Ag₅La₄Ni₂ in P2/m by r²SCAN → formation energy per atom -0.3 eV per atom